r2SCAN run on GaZn5Cu4 (C2/m) finished: elastic modulus c46 = 11.6 GPa
r2SCAN run on Co2Mn3 (R-3m) finished: mass per unit volume = 7.61 g/cm^3, decomposition energy (negative if stable) = 85 meV/atom, cohesive energy (E_coh) = 3.95 eV per atom, Fermi-level density of states = 0.71 per eV per atom
r2SCAN run on Ga2Zr (I41/amd) (remark: −0.53 eV on another face) finished: r²SCAN adsorption energy of H = -0.07 eV
r2SCAN with spin–orbit coupling run on Nb4MgO10 (P1), p-type transport (remark: The undoped crystal's own electrons and holes change the coefficient by 10 μV/K or more up to 10¹⁹ per cm³ at 600 K and up to 10²⁰ at 900 K, and the second set's often at heavier doping and lower temperature too. Those values, of which some even have their sign reversed, hang on the gap, and on giving electrons and holes the same relaxation time. r2SCAN usually makes a gap too narrow. HSE06 gives these bands a gap of 1.26 eV) finished: S at carrier concentration 1e+18 cm⁻³ and T = 900 K = -179 μV/K, S at carrier concentration 1e+19 cm⁻³ and T = 900 K = -125 μV/K, S at carrier concentration 1e+20 cm⁻³ and T = 900 K = 246 μV/K, S at carrier concentration 1e+21 cm⁻³ and T = 900 K = 183 μV/K